Na4Cl3Br [#221] by r2SCAN meta-GGA -> density 2.491 g/cm³, mean distance to the nearest neighbour 2.851 Å, lattice constant a 5.702 Å, mean distance from Na to its 6 nearest neighbours 2.851 Å
C13H21BrMgO [#2] by r2SCAN+rVV10 shifted to the HSE06 gap -> onset of direct absorption at 1 per μm 5.12 eV, theoretical onset above band gap 0.03 eV, onset of direct absorption at 10 per μm 5.16 eV, direct absorption at 589 nm 0.00 per μm, efficiency of an ideal solar cell 0.5 μm thick by direct absorption 0.0 %
MgGeAs2(001)/InAs(100) heterostructure by r2SCAN+rVV10 (remark: not checked against measurements) -> valence offset (film less substrate) -0.18 eV, conduction offset (film less substrate) 1.01 eV
Cs2Li2TiTe4 [C222] by r2SCAN+rVV10 -> electron mass (along a) 1.2 m_e, electron mass (along c) 1.8 m_e, electron mass (along b) 6.3 m_e
InSe3 [#1] by HSE06 + SOC -> undoped Seebeck coefficient with scattering by density of states (900 K) -746 μV/K
Sr2PdAg [R3m] by r2SCAN meta-GGA -> theoretical band gap 0.00 eV
CuTi(PO4)2(10-1) surface [#11], terminated by 2 O, with O beneath by r2SCAN meta-GGA -> surface energy 0.53 J/m²
Na5CuO2S [#123], holes in the valence band by r2SCAN + SOC (remark: The holes are so heavy that they may hop rather than move in bands, which the calculation assumes) -> highest power factor over relaxation time (300 K) 5.8 ×10¹⁰ W/(m K² s), highest power factor over relaxation time (600 K) 7.3 ×10¹⁰ W/(m K² s), highest power factor over relaxation time (900 K) 6.3 ×10¹⁰ W/(m K² s)
monolayer GaSe on RhTe2 by r2SCAN+rVV10 -> unrelaxed work of separation 0.257 J/m², spacing 3.49 Å, work function of the contact 5.20 eV, change of vacuum level on adding the sheet -0.409 eV
Ag2GaBSe4 [#82], conduction-band electrons by HSE06 + SOC -> Seebeck coefficient at 600 K (doping 1e+18 per cm³) -336 μV/K, Seebeck coefficient at 600 K (doping 1e+19 per cm³) -155 μV/K, Seebeck coefficient at 600 K (doping 1e+20 per cm³) -48 μV/K
Ru2IrO6 [P321] by r2SCAN meta-GGA -> largest atomic moment 0.92 μB, magnetisation 0.10 T, size of the spin polarisation at Fermi level 14 %
Bi2GeSe4 [R3m], at 300 K by r2SCAN+rVV10 -> median free path (heat carriers) 11 nm, median speed (heat carriers) 1.3 km/s, median lifetime (heat carriers) 8.9 ps
YZrIr4 [#216] by r2SCAN meta-GGA -> electrons per atom (filled shells, Y 4d) 2.2, band centre from the Fermi level (filled shells, Y 4d) -3.25 eV, electrons per atom (filled shells, Zr 4d) 2.9, band centre from the Fermi level (filled shells, Zr 4d) -2.84 eV, electrons per atom (filled shells, Ir 5d) 7.9, band centre from the Fermi level (filled shells, Ir 5d) -3.42 eV
WMo4Rh5 [P4/mmm] by r2SCAN meta-GGA -> nearest neighbours (Mo–Mo) 2.73 Å, nearest neighbours (Rh–Rh) 2.73 Å, nearest neighbours (W–W) 2.73 Å
Ti3Ru3BP2 [#189], fixed Sc3Ru3BP2 cell by r2SCAN+SOC -> density of states within about 0.2 eV of the Fermi level 0.920 states/eV per atom
monolayer GeS on IrTe2 by r2SCAN+rVV10 -> unrelaxed work of separation 0.354 J/m², spacing 3.191 Å, work function of the contact 5.094 eV, change of vacuum level on adding the sheet -0.206 eV
CuCl(110)/B6P(10-11) interface by r2SCAN+rVV10 -> shortest distance across 1.86 Å, interface dipole -1.12 eV
Cs3Ag2I2Br3 [#139] by r2SCAN shifted to the HSE06 gap + SOC -> theoretical onset above band gap 1.59 eV, onset of direct absorption at 10 per μm 4.35 eV, direct absorption at 589 nm 0.00 per μm, efficiency of an ideal solar cell 0.5 μm thick by direct absorption 0.5 %
GaTeF [#6] by r2SCAN+rVV10 -> electrons per atom (filled shells, Te 5p) 4.0, band centre from the valence band top (filled shells, Te 5p) -1.93 eV, electrons per atom (filled shells, F 2p) 5.6, band centre from the valence band top (filled shells, F 2p) -3.83 eV
RbOH·3H2O [P21/c] by r2SCAN+rVV10 -> mean Bader basin volume (Rb) 27.4 Å³, mean Bader basin volume (O) 18.8 Å³, mean Bader basin volume (H) 1.7 Å³
V2CrGa [#131] by r2SCAN meta-GGA (remark: The state that began with all its spins parallel has moments of quite other sizes and reversed spins on V, and lies 84 meV per spin above this order in r2SCAN, which is far less than spins in those directions do in the model. So its spins don't follow the model, and none of these values can be relied on) -> Curie Weiss temperature -2850 K
In4BAs4Sb [#160] by MACE-MPA-0 (machine-learned potential) -> shear modulus (Hill average) 19.12 GPa, Young's modulus (Hill average) 51.47 GPa, elastic constant C11 81.30 GPa, elastic constant C12 44.61 GPa, elastic constant C13 35.90 GPa, elastic constant C33 106.6 GPa
ZrPbB [R-3m] by DFT (PBEsol) -> shear modulus 49 GPa, Young's modulus 123 GPa
YMn2Si2 [#139] by r2SCAN meta-GGA (remark: metallic, and in good metals electrons carry most of the heat) -> electronic thermal conductivity by Wiedemann Franz at 300 K (PBEsol) 24 W/(m K), bulk over shear modulus 1.43, longitudinal sound speed 6.80 km/s, transverse sound speed 4.09 km/s, mean sound speed 4.53 km/s, Debye temperature 537 K, minimum lattice thermal conductivity 1.3 W/(m K)
Ag2AsPSe4 [#1] by r2SCAN+rVV10 -> mean Bader charge (Ag) 0.31 e, mean Bader charge (As) 0.53 e, mean Bader charge (P) 0.37 e, mean Bader charge (Se) -0.38 e
TaVRu [#107] by r2SCAN meta-GGA -> shear modulus 104 GPa, Young's modulus 274 GPa, Poisson ratio 0.31, density 12.4 g/cm³, hydrostatic bulk modulus 241 GPa, universal anisotropy index 0.06
MgBe2S3 [#9], holes in the valence band by r2SCAN + SOC -> highest power factor over relaxation time (with a coefficient of at least 100 microvolt per K, 300 K) 16 ×10¹⁰ W/(m K² s)
Zr6CoSn2 [#189] by r2SCAN meta-GGA -> resistivity times mean free path along worst axis 35.9 ×10⁻¹⁶ Ω m²
Ti7NbN8 [R-3m] by r2SCAN meta-GGA -> density 5.83 g/cm³, energy above competing phases 2 meV/atom, cohesive energy 6.70 eV/atom, states at Fermi level 0.39 per eV per atom
PdSi on BeTe(001) by r2SCAN with HSE06 band edges (remark: this method failed a lab check: a barrier's change between two contacts on one III–V crystal; this method failed a lab check: a barrier's change between two nitrides or other such compounds on Si or Ge) -> electron barrier 2.00 eV, hole barrier 0.41 eV
AlNb3O9 [C2/c] by GW (G₀W₀@HSE06) -> theoretical band gap 6.23 eV
Ca2Ga2Al5 [#123] by r2SCAN meta-GGA -> states at the Fermi level 0.31 per eV per atom